{"formula": "Nb2Se2Te4V", "sg": "P3m1, No. 156", "xc": "r2SCAN+rVV10", "ωp [eV]": 1.68, "root mean square (RMS) electron velocity on the Fermi surface [×10⁵ m/s]": 2.76, "ρ0λ product [×10⁻¹⁶ Ω m²]": 51.6, "plasma frequency along the direction where it is lowest [eV]": 1.07, "maximum plasma frequency [eV]": 1.92, "ρλ along the most favorable axis [×10⁻¹⁶ Ω m²]": 38.5}
{"formula": "AgRh2Zr3", "sg": "P4/mmm, No. 123", "xc": "r²SCAN", "ωp [eV]": 4.89, "root mean square (RMS) electron velocity on the Fermi surface [×10⁵ m/s]": 4.39, "ρ0λ product [×10⁻¹⁶ Ω m²]": 9.60, "plasma frequency along the direction where it is lowest [eV]": 2.92, "maximum plasma frequency [eV]": 5.62, "ρλ along the most favorable axis [×10⁻¹⁶ Ω m²]": 7.33}
{"formula": "CoCrNi2", "sg": "I-4m2, No. 119", "xc": "r²SCAN", "ωp [eV]": 4.61, "root mean square (RMS) electron velocity on the Fermi surface [×10⁵ m/s]": 3.09, "ρ0λ product [×10⁻¹⁶ Ω m²]": 8.07, "plasma frequency along the direction where it is lowest [eV]": 4.26, "maximum plasma frequency [eV]": 4.77, "ρλ along the most favorable axis [×10⁻¹⁶ Ω m²]": 7.21}
{"formula": "Co2Si2U", "sg": "I4/mmm, No. 139", "xc": "r²SCAN", "ωp [eV]": 3.88, "root mean square (RMS) electron velocity on the Fermi surface [×10⁵ m/s]": 3.93, "ρ0λ product [×10⁻¹⁶ Ω m²]": 15.4, "plasma frequency along the direction where it is lowest [eV]": 3.67, "maximum plasma frequency [eV]": 4.27, "ρλ along the most favorable axis [×10⁻¹⁶ Ω m²]": 14.2}
{"formula": "Cr3FeIr12", "sg": "P4/mmm, No. 123", "xc": "r²SCAN", "ωp [eV]": 5.36, "root mean square (RMS) electron velocity on the Fermi surface [×10⁵ m/s]": 4.28, "ρ0λ product [×10⁻¹⁶ Ω m²]": 8.33, "plasma frequency along the direction where it is lowest [eV]": 4.43, "maximum plasma frequency [eV]": 5.77, "ρλ along the most favorable axis [×10⁻¹⁶ Ω m²]": 7.20}
{"formula": "Ce5NiPb3", "sg": "P63/mcm, No. 193", "xc": "r²SCAN", "ωp [eV]": 1.30, "root mean square (RMS) electron velocity on the Fermi surface [×10⁵ m/s]": 1.61, "ρ0λ product [×10⁻¹⁶ Ω m²]": 54.4, "plasma frequency along the direction where it is lowest [eV]": 1.04, "maximum plasma frequency [eV]": 1.71, "ρλ along the most favorable axis [×10⁻¹⁶ Ω m²]": 32.4}
{"formula": "MnRh3", "sg": "Pmmn", "xc": "r²SCAN", "ωp [eV]": 3.76, "root mean square (RMS) electron velocity on the Fermi surface [×10⁵ m/s]": 2.37, "ρ0λ product [×10⁻¹⁶ Ω m²]": 9.45, "plasma frequency along the direction where it is lowest [eV]": 2.09, "maximum plasma frequency [eV]": 4.78, "ρλ along the most favorable axis [×10⁻¹⁶ Ω m²]": 5.97}
{"formula": "ZrTi2Al4", "sg": "I4/mmm", "xc": "r²SCAN", "ωp [eV]": 3.13, "root mean square (RMS) electron velocity on the Fermi surface [×10⁵ m/s]": 3.54, "ρ0λ product [×10⁻¹⁶ Ω m²]": 18.8, "plasma frequency along the direction where it is lowest [eV]": 3.07, "maximum plasma frequency [eV]": 3.24, "ρλ along the most favorable axis [×10⁻¹⁶ Ω m²]": 18.1}
{"formula": "Ca4GaP", "sg": "P4/mmm, No. 123", "xc": "r²SCAN", "ωp [eV]": 1.08, "root mean square (RMS) electron velocity on the Fermi surface [×10⁵ m/s]": 2.07, "ρ0λ product [×10⁻¹⁶ Ω m²]": 104, "plasma frequency along the direction where it is lowest [eV]": 1.04, "maximum plasma frequency [eV]": 1.17, "ρλ along the most favorable axis [×10⁻¹⁶ Ω m²]": 95.3}
{"formula": "Ba2Fe5Ge4", "sg": "P-1, No. 2", "xc": "r²SCAN", "ωp [eV]": 1.16, "root mean square (RMS) electron velocity on the Fermi surface [×10⁵ m/s]": 1.82, "ρ0λ product [×10⁻¹⁶ Ω m²]": 71.8, "plasma frequency along the direction where it is lowest [eV]": 0.75, "maximum plasma frequency [eV]": 1.46, "ρλ along the most favorable axis [×10⁻¹⁶ Ω m²]": 48.4}
{"formula": "Co2NbSn", "sg": "Fm-3m, No. 225", "xc": "r²SCAN", "ωp [eV]": 3.26, "root mean square (RMS) electron velocity on the Fermi surface [×10⁵ m/s]": 4.18, "ρ0λ product [×10⁻¹⁶ Ω m²]": 20.3, "spin polarisation of the current [%]": 96}
{"formula": "CaMgAgGe2", "sg": "I-4m2", "xc": "r²SCAN", "ωp [eV]": 4.44, "root mean square (RMS) electron velocity on the Fermi surface [×10⁵ m/s]": 9.02, "ρ0λ product [×10⁻¹⁶ Ω m²]": 22.8, "plasma frequency along the direction where it is lowest [eV]": 3.94, "maximum plasma frequency [eV]": 4.66, "ρλ along the most favorable axis [×10⁻¹⁶ Ω m²]": 21.4}
{"formula": "AuPd6Sn", "sg": "C2/m, No. 12", "xc": "r²SCAN", "ωp [eV]": 5.11, "root mean square (RMS) electron velocity on the Fermi surface [×10⁵ m/s]": 5.26, "ρ0λ product [×10⁻¹⁶ Ω m²]": 11.1, "plasma frequency along the direction where it is lowest [eV]": 5.00, "maximum plasma frequency [eV]": 5.23, "ρλ along the most favorable axis [×10⁻¹⁶ Ω m²]": 10.6}
{"formula": "Y2Cu3AuGa4", "sg": "P-4m2", "xc": "r²SCAN", "ωp [eV]": 5.85, "root mean square (RMS) electron velocity on the Fermi surface [×10⁵ m/s]": 7.21, "ρ0λ product [×10⁻¹⁶ Ω m²]": 10.8, "plasma frequency along the direction where it is lowest [eV]": 5.43, "maximum plasma frequency [eV]": 6.05, "ρλ along the most favorable axis [×10⁻¹⁶ Ω m²]": 9.89}
{"formula": "Mo2Pd3Pt", "sg": "Pmm2", "xc": "r²SCAN", "ωp [eV]": 5.39, "root mean square (RMS) electron velocity on the Fermi surface [×10⁵ m/s]": 4.97, "ρ0λ product [×10⁻¹⁶ Ω m²]": 9.17, "plasma frequency along the direction where it is lowest [eV]": 4.07, "maximum plasma frequency [eV]": 6.79, "ρλ along the most favorable axis [×10⁻¹⁶ Ω m²]": 6.09}
{"formula": "BiGaMg2", "sg": "P4/mmm, No. 123", "xc": "r²SCAN", "ωp [eV]": 7.53, "root mean square (RMS) electron velocity on the Fermi surface [×10⁵ m/s]": 12.9, "ρ0λ product [×10⁻¹⁶ Ω m²]": 11.5, "plasma frequency along the direction where it is lowest [eV]": 7.47, "maximum plasma frequency [eV]": 7.56, "ρλ along the most favorable axis [×10⁻¹⁶ Ω m²]": 11.4}